Computed values

orthorhombic V₃O₇F in Pmmn, no. 59; HSE; calculated minimum direct energy gap: 4.20 eV; ρ: 3.36 g/cc; decomposition energy (negative if stable): 91 meV atom⁻¹
orthorhombic Ba₅P₂O₂ in Ima2, no. 46, mobile holes (h⁺); r2SCAN + SOC; maximum PF/τ at room temperature: 10 ×10¹⁰ W/(m K² s); maximum PF/τ at 600 K: 14 ×10¹⁰ W/(m K² s); maximum PF/τ at 900 K: 18 ×10¹⁰ W/(m K² s)
NiIn3 in Pnma; r²SCAN; reflectivity (450 nm): 66 %; reflectivity (550 nm): 65 %; reflectivity (633 nm): 69 %; reflectivity (650 nm): 69 %
tetragonal Al₉Pd₂Ca in I4₁/amd, no. 141; r²SCAN; ΔH_f: -0.4 eV atom⁻¹